Compound, Space group, Functional, Result
Sr3SbN, P63/mmc, r²SCAN+rVV10 shifted to the HSE06 gap, n(E ⊥ c) at 589 nm 3.38; real part of the refractive index for E ∥ c at 589 nm 3.32
MnNpBr5, C2/c, r²SCAN+U+rVV10 shifted to the HSE06 gap, refractive index at 589 nm for light polarized at 9° to a 1.80; refractive index nb at 589 nm 1.82; refractive index at 589 nm for light polarized nearly perpendicular to the ab plane 1.87
Co1 Rh1 Sb2 Ti2, Pm, r²SCAN shifted to the HSE06 gap, refractive index at 589 nm for light polarized nearly perpendicular to the ab plane 6.34; refractive index nb at 589 nm 6.33; refractive index at 589 nm for light polarized at 3° to a 6.39
Br8 Fe2 Li1 Tl1, C2/m, r²SCAN+U+rVV10 shifted to the HSE06 gap, refractive index at 589 nm for light polarized at 18° to a 2.11; RI at 589 nm (vibration direction 3° from b) 2.13; n(589 nm) at 10° from c 2.18
Se6 U1 Zr2, P-31m, r²SCAN+rVV10 shifted to the HSE06 gap, n(E ⊥ c) at 589 nm 3.93; real part of the refractive index for E ∥ c at 589 nm 2.69
Ca1 Co1 O8 S2, C2/m, r²SCAN+U shifted to the HSE06 gap, refractive index nb at 589 nm 1.65; refractive index at 589 nm for light polarized at 22° to a 1.66; n(589 nm) at 25° from c 1.68
Cl2 Cs1 K2 O1 Rb1, I4mm, r²SCAN+rVV10 shifted to the HSE06 gap, n(E ⊥ c) at 589 nm 1.61; real part of the refractive index for E ∥ c at 589 nm 1.72
K2 Se4 Sr1 Th1, P2/m, r²SCAN+rVV10 shifted to the HSE06 gap, n(589 nm) at 37° from c 2.23; refractive index nb at 589 nm 2.37; refractive index at 589 nm for light polarized at 19° to a 2.39
Ag1 Cs1 Cu2 Se2, C2/m, r²SCAN+rVV10 shifted to the HSE06 gap, real part of the refractive index for E ∥ c at 589 nm 2.26; na(589 nm) 2.49; refractive index nb at 589 nm 2.60
Ba1 S4 Sr1 V1, P21/m, r²SCAN+rVV10 shifted to the HSE06 gap, RI at 589 nm (vibration direction 12° from b) 1.81; refractive index at 589 nm for light polarized at 12° to a 2.18; n(589 nm) at 14° from c 2.42
Cl3 Eu1 In1, Cmcm, r²SCAN+rVV10 shifted to the HSE06 gap, na(589 nm) 2.03; refractive index nb at 589 nm 1.98; real part of the refractive index for E ∥ c at 589 nm 1.96
IrSbTe, P21/c, r²SCAN shifted to the HSE06 gap, n(589 nm) at 51° from c 4.90; refractive index at 589 nm for light polarized at 36° to a 5.23; refractive index nb at 589 nm 5.21